crystal	space group	system	functional	remark	result
CaGa₂O₄ (calcium gallate)	Pna2₁	holes	HSE06 + spin-orbit coupling	The holes are so heavy that they may hop rather than move in bands, which the calculation assumes	peak relaxation-time-normalized power factor at 300 K 6.0 ×10¹⁰ W/(m K² s); peak relaxation-time-normalized power factor at 600 K 6.1 ×10¹⁰ W/(m K² s); peak relaxation-time-normalized power factor at 900 K 5.9 ×10¹⁰ W/(m K² s)
Sc4Bi3Se	Cmmm	-	r²SCAN+rVV10	-	44 component of the elastic stiffness tensor in Voigt notation 30.6 GPa; 55 component of the elastic stiffness tensor in Voigt notation 67.7 GPa; 66 component of the elastic stiffness tensor in Voigt notation 29.7 GPa
HfSSe on MoTe2	-	-	r²SCAN+rVV10 with HSE06 band edges	-	conduction band offset (top layer relative to the bottom layer) -0.985 eV
MnSr₅N₅	C2/m	-	r2SCAN	-	bulk/shear modulus ratio 1.86; longitudinal speed of sound 4.53 km s⁻¹; transverse sound velocity 2.53 km s⁻¹; average speed of sound 2.82 km s⁻¹; Debye temperature 304 K; minimum phonon thermal conductivity 0.70 W/(m·K)
C₂₂H₁₄ (pentacene)	P2₁	P_C, site 2a at 0.4 0.46 0.58, in equilibrium with the phases into which the crystal would decompose	r²SCAN+rVV10 with HSE06 band edges	-	defect formation energy of the +1 charge state for E_F at the valence band edge 1.15 eV; defect formation energy of the 0 charge state for E_F at the valence band edge 1.74 eV; defect formation energy of the -1 charge state for E_F at the valence band edge 4.20 eV
C₆F₁₅P	R-3	at 3 GPa	rVV10	-	calculated energy band gap 4.54 eV
Al₉Fe₂Si₄O₂₄	C2/m	-	HSE06	-	optical dielectric constant 4.36; n 2.09; linear birefringence 0.873; reflectance R (hν < E_g) 0.124; clamped-ion polarisability 46.2 Å³ per formula unit
Sr4Bi2O	I4mm	La on Sr's site	the study of a defect (r²SCAN+rVV10, against HSE06's band edges)	-	defect formation energy at mid-gap under the most favorable growth conditions -0.35 eV; defect formation energy E_f (most stable site, E_F at mid-gap, growth conditions favoring the defect) -0.35 eV
CuRhV₆	Pm-3	-	r2SCAN	-	N(E_F) 0.87 per eV per atom
Li2MgHgF6	R3	+3% uniaxial strain along [0001]	PBEsol	-	wavenumber of the lowest-lying optical phonon at the Brillouin zone centre (negative if imaginary) 97.89 cm-1; mean clamped-ion dielectric constant 2.532; directionally averaged long-wavelength refractive index 1.591; birefringence (n_e − n_o) -0.007
C₁₂H₁₂CdN₁₂	P-1	-	r²SCAN+rVV10	-	formation energy 0.04 eV/atom
InWO₄	C2/m	-	HSE06	-	calculated energy band gap 1.87 eV
Sn₂In₅Mg₄	P2/m	-	r2SCAN	-	principal component of the electric field gradient at the tin site 8.31 ×10²¹ V/m²; (V_xx − V_yy)/V_zz at the Sn site 0.38
Y₃Se₂S₂	C2/m	-	r²SCAN+rVV10	-	44 component of the elastic stiffness tensor in Voigt notation 30.6 GPa; 55 component of the elastic stiffness tensor in Voigt notation 41.9 GPa; 66 component of the elastic stiffness tensor in Voigt notation 48.6 GPa; 15 component of the elastic stiffness tensor in Voigt notation -0.4 GPa; 25 component of the elastic stiffness tensor in Voigt notation -8.1 GPa; 35 component of the elastic stiffness tensor in Voigt notation 28.6 GPa
monolayer arsenene on TiSe2	-	-	r²SCAN+rVV10	-	unrelaxed work of separation W_sep 0.307 J m-2; interfacial separation d_int 3.14 Å; WF of the contact 5.54 eV; ΔE_vac on adding the sheet -0.272 eV
Sc₄AsSb₂Bi	P2/m	-	PET-OMAD-S (machine-learned potential)	without LO-TO splitting	highest phonon wavenumber at q = 0 (without LO–TO splitting) 258 cm-1
AlMg₃₀CuO₃₂	P4/mmm	-	r2SCAN	-	⟨V_Bader⟩(Cu) 10.8 Å^3; ⟨V_Bader⟩(Mg) 4.5 Å^3; ⟨V_Bader⟩(Al) 3.3 Å^3; ⟨V_Bader⟩(O) 14.0 Å^3
Au₂Ag₃K(10-10) slab	P6/mmm	-	r2SCAN	-	vacuum work function 2.70 eV
Bi₃Ba₆P	P2₁/c	-	r²SCAN+rVV10	-	n-type DOS effective mass 0.20 m_0; 300 K effective density of conduction-band states N_C 2.2e+18 cm^-3; energy offset of the second conduction band from the first 0.62 eV; effective mass of holes 2.9 m_0; hole DOS mass m_dh 5.4 m_0; N_V (300 K) 3.1e+20 cm^-3
LaB3O6	C2/c	interstitial B	r²SCAN with HSE06 band edges	further charges may be stable	ε(+/−) − E_v 4.25 eV; E_c − ε(+/−) 3.15 eV; ε(−/2−) − E_v 5.87 eV; E_c − ε(−/2−) 1.52 eV; ε(2−/3−) − E_v 6.08 eV
CaMg2In2	I4/mmm	-	r2SCAN	-	In 5s orbital occupancy per atom 1.5; centre of gravity of the occupied In 5s states with respect to the Fermi energy -5.70 eV; In 5p orbital occupancy per atom 3.3; centre of gravity of the occupied In 5p states with respect to the Fermi energy -1.82 eV
Ni₄La₂P₃	I-4m2	-	r2SCAN	-	absorption cross section per unit volume of a small sphere in water from 400 to 700 nm 15 μm²/μm³; absorption cross section per unit volume of a small sphere in water from 700 to 1350 nm 5.4 μm²/μm³
SnTi₂TaS₈	C2/m	neutral V_S (site 2 of 4), 24-atom cell, from the pure elements	TM	doubtful: it includes the strain energy of another functional's geometry	formation energy 2.87 eV
InRuLa₃	Cmcm	-	r2SCAN	-	crystal density 6.60 g/cc; energy relative to the most stable decomposition products 82 meV per atom; crystal binding energy relative to isolated atoms 4.52 eV/atom; N(E_F) 0.74 per eV per atom